DFT results

| Compound | Space group | Method | Remark | ΔHf [eV atom⁻¹] |
|---|---|---|---|---|
| CoCuS₂ | P2₁/m | SCAN | doubtful: it includes the strain energy of another functional's geometry | -0.46 |
| CuRbCsBr₄ | P2₁ | r²SCAN+U+rVV10 | - | -1.36 |
| Ge₃Te₄ | R3m | rev-vdW-DF2 | - | -0.01 |
| AmNpO₃ | Pnma | r²SCAN+U | - | -3.34 |